First-principles data

At the r2SCAN+rVV10 level, monoclinic PaLa$_{2}$K$_{2}$S$_{6}$ (C2/m, no. 12) shows an electrons per atom (filled shells, Pa 5f) of 1.8, a band centre from the valence band top (filled shells, Pa 5f) of -1.29 eV, an electrons per atom (filled shells, S 3p) of 4.7 and a band centre from the valence band top (filled shells, S 3p) of -3.34 eV.
According to r2SCAN, Cu2InAlSe2S2 (P1) has an electrons per atom (filled shells, Se 4p) of 4.7, a band centre from the valence band top (filled shells, Se 4p) of -3.61 eV, an electrons per atom (filled shells, S 3p) of 4.8 and a band centre from the valence band top (filled shells, S 3p) of -4.27 eV.
According to r2SCAN, orthorhombic RhPt$_{2}$Ge (Fmmm, no. 69) has an electrons per atom (filled shells, Ge 4p) of 2.6 and a band centre from the Fermi level (filled shells, Ge 4p) of -5.27 eV.
According to r2SCAN+rVV10, orthorhombic BiIn$_{2}$Ba (Cmcm, no. 63) has an electrons per atom (filled shells, Bi 6s) of 1.8, a band centre from the Fermi level (filled shells, Bi 6s) of -10.85 eV, an electrons per atom (filled shells, Bi 6p) of 3.8 and a band centre from the Fermi level (filled shells, Bi 6p) of -2.39 eV.
According to r2SCAN, BaGaSn (P63/mmc) has an electrons per atom (filled shells, Sn 5s) of 1.4, a band centre from the Fermi level (filled shells, Sn 5s) of -7.51 eV, an electrons per atom (filled shells, Sn 5p) of 3.2 and a band centre from the Fermi level (filled shells, Sn 5p) of -2.36 eV.
According to r2SCAN, orthorhombic SnBi$_{3}$O$_{7}$ (C222$_{1}$, no. 20) has an electrons per atom (filled shells, Sn 5p) of 0.9, a band centre from the valence band top (filled shells, Sn 5p) of -4.39 eV, an electrons per atom (filled shells, O 2p) of 5.0 and a band centre from the valence band top (filled shells, O 2p) of -2.93 eV.
According to r2SCAN+rVV10, orthorhombic Y$_{4}$Te$_{3}$S (Cmmm, no. 65) has an electrons per atom (filled shells, Y 4d) of 2.2, an electrons per atom (filled shells, Te 5s) of 1.6, a band centre from the Fermi level (filled shells, Te 5s) of -12.70 eV, an electrons per atom (filled shells, Te 5p) of 4.5, a band centre from the Fermi level (filled shells, Te 5p) of -4.33 eV and an electrons per atom (filled shells, S 3p) of 4.5.
According to r2SCAN, orthorhombic Sn$_{3}$GaBa$_{4}$ (Pmm2, no. 25) has an electrons per atom (filled shells, Sn 5s) of 1.6, a band centre from the Fermi level (filled shells, Sn 5s) of -7.00 eV, an electrons per atom (filled shells, Sn 5p) of 3.6 and a band centre from the Fermi level (filled shells, Sn 5p) of -1.71 eV.
At the r2SCAN level, cubic Cu$_{7}$Si (Fm$\bar{3}$m, no. 225) shows an electrons per atom (filled shells, Cu 3d) of 9.8, a band centre from the Fermi level (filled shells, Cu 3d) of -3.35 eV, an electrons per atom (filled shells, Si 3p) of 3.4 and a band centre from the Fermi level (filled shells, Si 3p) of -4.64 eV.
At the r2SCAN level, Y2AlGe6 (C2/m) shows an electrons per atom (filled shells, Y 4d) of 2.1, a band centre from the Fermi level (filled shells, Y 4d) of -3.02 eV, an electrons per atom (filled shells, Al 3p) of 2.0, a band centre from the Fermi level (filled shells, Al 3p) of -5.35 eV, an electrons per atom (filled shells, Ge 4s) of 1.3 and a band centre from the Fermi level (filled shells, Ge 4s) of -9.05 eV.
At the r2SCAN level, UReB3 (P63/mmc) shows an electrons per atom (filled shells, B 2p) of 2.3 and a band centre from the Fermi level (filled shells, B 2p) of -4.02 eV.
At the r2SCAN level, tetragonal GaZr$_{2}$Hf (P4/mmm, no. 123) shows an electrons per atom (filled shells, Hf 5d) of 3.0, a band centre from the Fermi level (filled shells, Hf 5d) of -1.60 eV, an electrons per atom (filled shells, Zr 4d) of 3.1, a band centre from the Fermi level (filled shells, Zr 4d) of -1.60 eV, an electrons per atom (filled shells, Ga 4s) of 1.1 and a band centre from the Fermi level (filled shells, Ga 4s) of -6.91 eV.
According to r2SCAN, tetragonal Au$_{3}$Pd$_{4}$Zr (I4/mmm, no. 139) has an electrons per atom (filled shells, Zr 4d) of 2.8, a band centre from the Fermi level (filled shells, Zr 4d) of -3.40 eV, an electrons per atom (filled shells, Pd 4d) of 9.3, a band centre from the Fermi level (filled shells, Pd 4d) of -2.86 eV, an electrons per atom (filled shells, Au 5d) of 9.7 and a band centre from the Fermi level (filled shells, Au 5d) of -4.45 eV.
According to r2SCAN, cubic Mg$_{23}$Y$_{6}$As (Fm$\bar{3}$m, no. 225) has an electrons per atom (filled shells, Y 4d) of 2.6, a band centre from the Fermi level (filled shells, Y 4d) of -1.39 eV, an electrons per atom (filled shells, As 4s) of 1.5, a band centre from the Fermi level (filled shells, As 4s) of -11.15 eV, an electrons per atom (filled shells, As 4p) of 4.0 and a band centre from the Fermi level (filled shells, As 4p) of -3.15 eV.
According to r2SCAN, cubic CuNi$_{4}$Ta (F$\bar{4}$3m, no. 216) has an electrons per atom (filled shells, Ta 5d) of 4.1, a band centre from the Fermi level (filled shells, Ta 5d) of -3.27 eV, an electrons per atom (filled shells, Ni 3d) of 8.8, a band centre from the Fermi level (filled shells, Ni 3d) of -2.38 eV, an electrons per atom (filled shells, Cu 3d) of 9.7 and a band centre from the Fermi level (filled shells, Cu 3d) of -3.20 eV.
According to r2SCAN+U, rhombohedral PuGd$_{6}$O$_{12}$ (R$\bar{3}$, no. 148) has an electrons per atom (filled shells, Pu 5f) of 4.7, a band centre from the valence band top (filled shells, Pu 5f) of -1.94 eV, an electrons per atom (filled shells, O 2p) of 4.8 and a band centre from the valence band top (filled shells, O 2p) of -2.07 eV.
At the r2SCAN level, monoclinic Ac$_{2}$SbH$_{3}$ (C2/m, no. 12) shows an electrons per atom (filled shells, Ac 6d) of 1.9, an electrons per atom (filled shells, Ac 5f) of 0.4, a band centre from the valence band top (filled shells, Ac 5f) of -2.22 eV, an electrons per atom (filled shells, Sb 5s) of 1.5, a band centre from the valence band top (filled shells, Sb 5s) of -8.05 eV and an electrons per atom (filled shells, Sb 5p) of 3.7.
According to r2SCAN, orthorhombic In$_{4}$ZnBa$_{3}$ (Pmmn, no. 59) has an electrons per atom (filled shells, In 5p) of 2.7 and a band centre from the Fermi level (filled shells, In 5p) of -1.80 eV.
According to r2SCAN+rVV10, monoclinic Mo$_{6}$CuTe$_{6}$ (C2, no. 5) has an electrons per atom (filled shells, Te 5p) of 4.3 and a band centre from the Fermi level (filled shells, Te 5p) of -2.82 eV.
According to r2SCAN, tetragonal Ga$_{5}$CoV (P4/mmm, no. 123) has an electrons per atom (filled shells, V 3d) of 4.0, a band centre from the Fermi level (filled shells, V 3d) of -1.79 eV, an electrons per atom (filled shells, Co 3d) of 8.1, a band centre from the Fermi level (filled shells, Co 3d) of -1.93 eV, an electrons per atom (filled shells, Ga 4s) of 1.0 and a band centre from the Fermi level (filled shells, Ga 4s) of -7.18 eV.
According to r2SCAN+rVV10, tetragonal ScYSb (I4/mmm, no. 139) has an electrons per atom (filled shells, Sb 5p) of 3.9 and a band centre from the Fermi level (filled shells, Sb 5p) of -3.33 eV.
At the r2SCAN+U level, triclinic Fe$_{4}$CoBi$_{5}$O$_{15}$ (P1, no. 1) shows an electrons per atom (filled shells, Bi 6s) of 1.7, a band centre from the valence band top (filled shells, Bi 6s) of -8.33 eV, an electrons per atom (filled shells, Bi 6p) of 1.4, a band centre from the valence band top (filled shells, Bi 6p) of -3.41 eV, an electrons per atom (filled shells, Co 3d) of 6.9 and a band centre from the valence band top (filled shells, Co 3d) of -4.08 eV.
At the r2SCAN level, ScCoIrB2 (I-4m2) shows an electrons per atom (filled shells, B 2p) of 2.6 and a band centre from the Fermi level (filled shells, B 2p) of -4.06 eV.
According to r2SCAN, tetragonal AlZn$_{3}$Ba$_{2}$Ge$_{4}$ (P$\bar{4}$m2, no. 115) has an electrons per atom (filled shells, Ge 4s) of 1.6, a band centre from the Fermi level (filled shells, Ge 4s) of -8.46 eV, an electrons per atom (filled shells, Ge 4p) of 3.6 and a band centre from the Fermi level (filled shells, Ge 4p) of -2.77 eV.
According to r2SCAN+rVV10, triclinic C$_{30}$H$_{24}$F$_{8}$N$_{4}$O$_{8}$ (P$\bar{1}$, no. 2) has an electrons per atom (filled shells, C 2p) of 2.5, a band centre from the valence band top (filled shells, C 2p) of -5.59 eV, an electrons per atom (filled shells, H 1s) of 0.6, a band centre from the valence band top (filled shells, H 1s) of -5.94 eV, an electrons per atom (filled shells, O 2p) of 4.7 and a band centre from the valence band top (filled shells, O 2p) of -3.52 eV.
At the r2SCAN+U level, Ce6RuBr10 (P-1) shows an electrons per atom (filled shells, Ce 5d) of 1.8, a band centre from the valence band top (filled shells, Ce 5d) of -3.25 eV, an electrons per atom (filled shells, Ce 4f) of 1.2, a band centre from the valence band top (filled shells, Ce 4f) of -1.43 eV, an electrons per atom (filled shells, Ru 4d) of 7.2 and a band centre from the valence band top (filled shells, Ru 4d) of -2.37 eV.
At the r2SCAN level, orthorhombic RhLa$_{2}$Si (Amm2, no. 38) shows an electrons per atom (filled shells, La 5d) of 2.1, a band centre from the Fermi level (filled shells, La 5d) of -1.94 eV, an electrons per atom (filled shells, La 4f) of 0.2, a band centre from the Fermi level (filled shells, La 4f) of -1.50 eV, an electrons per atom (filled shells, Rh 4d) of 8.4 and a band centre from the Fermi level (filled shells, Rh 4d) of -2.48 eV.
At the r2SCAN level, tetragonal AlPtSr (P4/nmm, no. 129) shows an electrons per atom (filled shells, Pt 5d) of 9.2, a band centre from the Fermi level (filled shells, Pt 5d) of -3.63 eV, an electrons per atom (filled shells, Al 3p) of 2.2 and a band centre from the Fermi level (filled shells, Al 3p) of -3.60 eV.
At the r2SCAN level, tetragonal AgPt$_{9}$Cr$_{2}$ (P4/mmm, no. 123) shows an electrons per atom (filled shells, Cr 3d) of 4.9, a band centre from the Fermi level (filled shells, Cr 3d) of -2.21 eV, an electrons per atom (filled shells, Pt 5d) of 9.0, a band centre from the Fermi level (filled shells, Pt 5d) of -3.46 eV, an electrons per atom (filled shells, Ag 4d) of 9.8 and a band centre from the Fermi level (filled shells, Ag 4d) of -4.48 eV.
At the r2SCAN+U level, K8Li3Cr4O16 (P1) shows an electrons per atom (filled shells, K 3p) of 5.9, a band centre from the Fermi level (filled shells, K 3p) of -14.02 eV, an electrons per atom (filled shells, Cr 3d) of 3.9, a band centre from the Fermi level (filled shells, Cr 3d) of -5.46 eV, an electrons per atom (filled shells, O 2p) of 4.9 and a band centre from the Fermi level (filled shells, O 2p) of -4.16 eV.
At the r2SCAN level, Ca5Y3S8 (R-3m) shows an electrons per atom (filled shells, Y 4d) of 2.1, an electrons per atom (filled shells, S 3p) of 5.1 and a band centre from the Fermi level (filled shells, S 3p) of -4.99 eV.
At the r2SCAN+rVV10 level, tetragonal C$_{7}$H$_{5}$FN$_{3}$S$_{4}$ (P$\bar{4}$2$_{1}$m, no. 113) shows an electrons per atom (filled shells, C 2p) of 2.4, a band centre from the valence band top (filled shells, C 2p) of -6.96 eV, an electrons per atom (filled shells, H 1s) of 0.6, a band centre from the valence band top (filled shells, H 1s) of -6.43 eV, an electrons per atom (filled shells, N 2p) of 3.2 and a band centre from the valence band top (filled shells, N 2p) of -5.62 eV.